First-principles data

Cd$_{5}$B$_{3}$O$_{9}$F (space group Cm), mobile electrons by r²SCAN + spin-orbit coupling => highest power factor over relaxation time (300 K) 2.6 ×10¹⁰ W/(m K² s), highest power factor over relaxation time (600 K) 7.2 ×10¹⁰ W/(m K² s), highest power factor over relaxation time (900 K) 13 ×10¹⁰ W/(m K² s)
C6H3Li2N3O7 (space group P21), holes by HSE06 + spin-orbit coupling (remark: The holes are so heavy that they may hop rather than move in bands, which the calculation assumes) => highest power factor over relaxation time (300 K) 6.3 ×10¹⁰ W/(m K² s), highest power factor over relaxation time (600 K) 6.9 ×10¹⁰ W/(m K² s), highest power factor over relaxation time (900 K) 6.3 ×10¹⁰ W/(m K² s)